First-principles data

Compound  Symmetry  Method  Interband ε2 (0.5 eV)  Interband ε2 (0.75 eV)  Interband ε2 (1 eV)  Interband ε2 (1.25 eV)  Interband ε2 (1.5 eV)  Interband ε2 (2 eV)
Pt1 Sc1 Sr1  P4/nmm  r2SCAN  41  26  13  15  24  13